Calculated properties

zinc-blende GeSi / DFT-HSE06 / aa component of the lattice thermal conductivity tensor at 300 K (phonon Boltzmann equation, DFT-HSE06) 136.17 W/mK / HSE06 phonon thermal conductivity in the b direction at 300 K from Boltzmann transport theory 136.17 W/mK / c-axis κ$_{l}$ at T = 300 K obtained by solving the BTE at the HSE06 level 136.17 W/mK / HSE06 BTE mean free path Λ$_{50}$ at 50% thermal conductivity accumulation at 300 K 896.0 nm / HSE06-BTE average κ$_{lat}$ at 300 K with no isotope scattering 204.05 W/mK / Γ$_{4ph}$/Γ$_{total}$ of heat-carrying modes (300 K, BTE, HSE06) 11.0 %
forsterite (magnesium orthosilicate) (space group Pnma) / DFT-HSE06 / aa component of the lattice thermal conductivity tensor at 300 K (phonon Boltzmann equation, DFT-HSE06) 5.60 W/mK / HSE06 phonon thermal conductivity in the b direction at 300 K from Boltzmann transport theory 10.66 W/mK / c-axis κ$_{l}$ at T = 300 K obtained by solving the BTE at the HSE06 level 12.17 W/mK / HSE06 BTE mean free path Λ$_{50}$ at 50% thermal conductivity accumulation at 300 K 25.2 nm / HSE06-BTE average κ$_{lat}$ at 300 K with no isotope scattering 9.66 W/mK / Γ$_{4ph}$/Γ$_{total}$ of heat-carrying modes (300 K, BTE, HSE06) 4.6 %; vs observed: thermal conductivity 5.1 W/(m K) (forsterite, average value), thermal conductivity 3.3 W/(m K) (forsterite, ceramic)